formula & symmetry & method & result \\
\hline
Hf3Zr3MnTe2 & P-62m & DFT-r2SCAN & orbital-resolved DOS at E$_F$ for Hf 5d (eV⁻¹ per Hf atom) 0.58; orbital-resolved DOS at E$_F$ for Zr 4d (eV⁻¹ per Zr atom) 0.73; orbital-resolved DOS at E$_F$ for Mn 3d (eV⁻¹ per Mn atom) 0.51; orbital-resolved DOS at E$_F$ for Te 5s (eV⁻¹ per Te atom) 0.009; orbital-resolved DOS at E$_F$ for Te 5p (eV⁻¹ per Te atom) 0.047 \\
orthorhombic Ga$_4$IrPdY$_2$ & Amm2 & DFT-r2SCAN & orbital-resolved DOS at E$_F$ for Y 4d (eV⁻¹ per Y atom) 0.69; orbital-resolved DOS at E$_F$ for Ir 5d (eV⁻¹ per Ir atom) 0.51; orbital-resolved DOS at E$_F$ for Pd 4d (eV⁻¹ per Pd atom) 0.18; orbital-resolved DOS at E$_F$ for Ga 4s (eV⁻¹ per Ga atom) 0.035; orbital-resolved DOS at E$_F$ for Ga 4p (eV⁻¹ per Ga atom) 0.35 \\
hexagonal Pb$_3$Th$_5$ & P6$_3$/mcm & DFT-r2SCAN & orbital-resolved DOS at E$_F$ for Th 6d (eV⁻¹ per Th atom) 0.69; orbital-resolved DOS at E$_F$ for Th 5f (eV⁻¹ per Th atom) 0.20; orbital-resolved DOS at E$_F$ for Pb 6s (eV⁻¹ per Pb atom) 0.005; orbital-resolved DOS at E$_F$ for Pb 6p (eV⁻¹ per Pb atom) 0.11 \\
hexagonal NdRhSn & P$\bar{6}$2m & DFT-r2SCAN & orbital-resolved DOS at E$_F$ for Nd 5d (eV⁻¹ per Nd atom) 0.84; orbital-resolved DOS at E$_F$ for Rh 4d (eV⁻¹ per Rh atom) 0.61; orbital-resolved DOS at E$_F$ for Sn 5s (eV⁻¹ per Sn atom) 0.023; orbital-resolved DOS at E$_F$ for Sn 5p (eV⁻¹ per Sn atom) 0.73 \\
PtAu3 & I4/mmm & DFT-r2SCAN & orbital-resolved DOS at E$_F$ for Pt 5d (eV⁻¹ per Pt atom) 0.33; orbital-resolved DOS at E$_F$ for Au 5d (eV⁻¹ per Au atom) 0.097 \\
monoclinic Ag$_3$Ba$_6$Pt & P2$_1$/c & DFT-r2SCAN & orbital-resolved DOS at E$_F$ for Ba 5d (eV⁻¹ per Ba atom) 0.72; orbital-resolved DOS at E$_F$ for Pt 5d (eV⁻¹ per Pt atom) 0.065; orbital-resolved DOS at E$_F$ for Ag 4d (eV⁻¹ per Ag atom) 0.017 \\
hexagonal Zn$_3$Zr$_4$ & P6/mmm & DFT-r2SCAN & orbital-resolved DOS at E$_F$ for Zr 4d (eV⁻¹ per Zr atom) 1.11; orbital-resolved DOS at E$_F$ for Zn 3d (eV⁻¹ per Zn atom) 0.018 \\
Ag2SF & Imma & DFT-r2SCAN & orbital-resolved DOS at E$_F$ for Ag 4d (eV⁻¹ per Ag atom) 0.26; orbital-resolved DOS at E$_F$ for S 3p (eV⁻¹ per S atom) 0.81; orbital-resolved DOS at E$_F$ for F 2p (eV⁻¹ per F atom) 0.079 \\
tetragonal Ba$_2$GaPt$_4$Zn$_3$ & P$\bar{4}$m2 & DFT-r2SCAN & orbital-resolved DOS at E$_F$ for Ba 5d (eV⁻¹ per Ba atom) 0.47; orbital-resolved DOS at E$_F$ for Pt 5d (eV⁻¹ per Pt atom) 0.25; orbital-resolved DOS at E$_F$ for Zn 3d (eV⁻¹ per Zn atom) 0.007; orbital-resolved DOS at E$_F$ for Ga 4s (eV⁻¹ per Ga atom) 0.068; orbital-resolved DOS at E$_F$ for Ga 4p (eV⁻¹ per Ga atom) 0.66 \\
trigonal AlNb$_3$V$_8$ & P3m1 & DFT-r2SCAN & orbital-resolved DOS at E$_F$ for Nb 4d (eV⁻¹ per Nb atom) 0.81; orbital-resolved DOS at E$_F$ for V 3d (eV⁻¹ per V atom) 1.11; orbital-resolved DOS at E$_F$ for Al 3p (eV⁻¹ per Al atom) 0.21 \\
Ba19In9N9 & C2/m & r²SCAN+rVV10 & orbital-resolved DOS at E$_F$ for Ba 5d (eV⁻¹ per Ba atom) 0.12; orbital-resolved DOS at E$_F$ for In 5s (eV⁻¹ per In atom) 0.038; orbital-resolved DOS at E$_F$ for In 5p (eV⁻¹ per In atom) 0.66; orbital-resolved DOS at E$_F$ for N 2p (eV⁻¹ per N atom) 0.25 \\
rhombohedral Se$_8$Sn$_4$Sr & R$\bar{3}$m & r²SCAN+rVV10 & orbital-resolved DOS at E$_F$ for Sr 4d (eV⁻¹ per Sr atom) 0.31; orbital-resolved DOS at E$_F$ for Sn 5s (eV⁻¹ per Sn atom) 0.43; orbital-resolved DOS at E$_F$ for Sn 5p (eV⁻¹ per Sn atom) 0.021; orbital-resolved DOS at E$_F$ for Se 4p (eV⁻¹ per Se atom) 0.36 \\
tetragonal PdPtTiZn & I$\bar{4}$m2 & DFT-r2SCAN & orbital-resolved DOS at E$_F$ for Ti 3d (eV⁻¹ per Ti atom) 0.42; orbital-resolved DOS at E$_F$ for Pd 4d (eV⁻¹ per Pd atom) 0.13; orbital-resolved DOS at E$_F$ for Pt 5d (eV⁻¹ per Pt atom) 0.080; orbital-resolved DOS at E$_F$ for Zn 3d (eV⁻¹ per Zn atom) 0.003 \\
orthorhombic NiSb$_2$V & Pnma & DFT-r2SCAN & orbital-resolved DOS at E$_F$ for V 3d (eV⁻¹ per V atom) 0.83; orbital-resolved DOS at E$_F$ for Ni 3d (eV⁻¹ per Ni atom) 0.34; orbital-resolved DOS at E$_F$ for Sb 5s (eV⁻¹ per Sb atom) 0.031; orbital-resolved DOS at E$_F$ for Sb 5p (eV⁻¹ per Sb atom) 0.21 \\
tetragonal Ba$_2$Ga$_4$Ge$_3$Sn & P$\bar{4}$m2 & DFT-r2SCAN & orbital-resolved DOS at E$_F$ for Ge 4p (eV⁻¹ per Ge atom) 0.22 \\
orthorhombic Fe$_7$Pd$_6$ & Pbam & DFT-r2SCAN & orbital-resolved DOS at E$_F$ for Fe 3d (eV⁻¹ per Fe atom) 0.45; orbital-resolved DOS at E$_F$ for Pd 4d (eV⁻¹ per Pd atom) 0.22 \\
rhombohedral Bi$_3$P & R3m & r²SCAN+rVV10 & orbital-resolved DOS at E$_F$ for Bi 6s (eV⁻¹ per Bi atom) 0.010; orbital-resolved DOS at E$_F$ for Bi 6p (eV⁻¹ per Bi atom) 0.076; orbital-resolved DOS at E$_F$ for P 3p (eV⁻¹ per P atom) 0.094 \\
monoclinic BaIn$_2$La$_3$ & Pm & DFT-r2SCAN & orbital-resolved DOS at E$_F$ for Ba 5d (eV⁻¹ per Ba atom) 0.32; orbital-resolved DOS at E$_F$ for La 5d (eV⁻¹ per La atom) 0.68; orbital-resolved DOS at E$_F$ for La 4f (eV⁻¹ per La atom) 0.072; orbital-resolved DOS at E$_F$ for In 5s (eV⁻¹ per In atom) 0.013; orbital-resolved DOS at E$_F$ for In 5p (eV⁻¹ per In atom) 0.34 \\
hexagonal Au$_2$In$_3$PdY$_3$ & P$\bar{6}$2m & DFT-r2SCAN & orbital-resolved DOS at E$_F$ for Y 4d (eV⁻¹ per Y atom) 0.62; orbital-resolved DOS at E$_F$ for Pd 4d (eV⁻¹ per Pd atom) 0.13; orbital-resolved DOS at E$_F$ for Au 5d (eV⁻¹ per Au atom) 0.060; orbital-resolved DOS at E$_F$ for In 5s (eV⁻¹ per In atom) 0.029; orbital-resolved DOS at E$_F$ for In 5p (eV⁻¹ per In atom) 0.38 \\
orthorhombic Mo$_3$Ni & Cmmm & DFT-r2SCAN & orbital-resolved DOS at E$_F$ for Mo 4d (eV⁻¹ per Mo atom) 0.70; orbital-resolved DOS at E$_F$ for Ni 3d (eV⁻¹ per Ni atom) 0.96 \\
monoclinic Ba$_2$Si$_2$Zn & C2/m & DFT-r2SCAN & orbital-resolved DOS at E$_F$ for Ba 5d (eV⁻¹ per Ba atom) 0.81; orbital-resolved DOS at E$_F$ for Zn 3d (eV⁻¹ per Zn atom) 0.008; orbital-resolved DOS at E$_F$ for Si 3p (eV⁻¹ per Si atom) 0.26 \\
monoclinic Al$_5$Co$_2$Zr$_4$ & P2/m & DFT-r2SCAN & orbital-resolved DOS at E$_F$ for Zr 4d (eV⁻¹ per Zr atom) 0.57; orbital-resolved DOS at E$_F$ for Co 3d (eV⁻¹ per Co atom) 0.37; orbital-resolved DOS at E$_F$ for Al 3p (eV⁻¹ per Al atom) 0.28 \\
tetragonal Pd$_9$ScY$_2$ & P4/mmm & DFT-r2SCAN & orbital-resolved DOS at E$_F$ for Y 4d (eV⁻¹ per Y atom) 0.36; orbital-resolved DOS at E$_F$ for Sc 3d (eV⁻¹ per Sc atom) 0.33; orbital-resolved DOS at E$_F$ for Pd 4d (eV⁻¹ per Pd atom) 0.28 \\
rhombohedral Hf$_3$Rh$_4$ & R$\bar{3}$ & DFT-r2SCAN & orbital-resolved DOS at E$_F$ for Hf 5d (eV⁻¹ per Hf atom) 0.58; orbital-resolved DOS at E$_F$ for Rh 4d (eV⁻¹ per Rh atom) 0.38 \\